## Ca2BiIrO6 (R-3)
r2SCAN meta-GGA results
G-modulus: 51.3 GPa
modulus of elasticity: 136 GPa
Poisson's ratio σ: 0.32
mass density: 7.09 g cm⁻³
K: 123 GPa
universal anisotropy index (5G_V/GR + KV/KR − 6): 0.73

## Ca3Ga3Sn2VO14 (P321), fixed Ca3Al3Sn2VO14 cell
DFT (PBEsol) results
calculated energy band gap: 1.70 eV

## Mg2MnHfO6 (R3)
r2SCAN+U results
square root of the c-axis mean-square displacement (MSD) of O at 298 K: 0.071 angstrom
rms displacement of O perpendicular to c at 298 K: 0.067 angstrom

## Ni2CuSn (P6_3/mmc)
HSEsol results
calculated energy band gap: 0.00 eV